DFT results

ZrY2La (space group R3m, No. 160) by DFT (r2SCAN) => interband ε2 (3 eV) 11, interband ε2 (5 eV) 4.1